Simulation summary

Sc2Se (Pnma); DFT-r2SCAN; cell volume V (12 atoms) 245.8 Å³
YScAl$_2$N$_4$ (P4mm); DFT-r2SCAN; volume of the unit cell (8 atoms) 88.48 Å³